## SnS2 in Pa-3
DFT (PBEsol) results
cell volume V: 250.1 Å³
number of atoms in the cell: 12

## Rb₂SeS₄ in C2/m
r2SCAN+rVV10 results
conventional cell volume: 381.6 Å³
number of atoms in the cell: 14

## alpha-gallium nitride
HSE06 hybrid DFT results
volume of the conventional unit cell: 45.49 Å³
number of atoms in the cell: 4

## Cu₂Ag in P6₃/mmc
MS-PBEl results
unit-cell volume (Z = 2): 81.92 Å³
volume per atom: 13.65 Å³